Calculated properties

r2SCAN meta-GGA gives the (11-20) surface of Ba2NiCu in R3m (6.4 Å film) an average nearest-neighbour interatomic distance of 2.739 Å, a film thickness t from the outermost nuclear positions of 4.487 Å and a smallest interatomic separation of 2.308 Å.
HSE06 hybrid DFT predicts that the (11-20) facet of LaAlWO6 in P312, trigonal (5.1 Å thick) has an average nearest-neighbour interatomic distance of 1.844 Å, a film thickness t from the outermost nuclear positions of 6.370 Å and a smallest interatomic separation of 1.692 Å.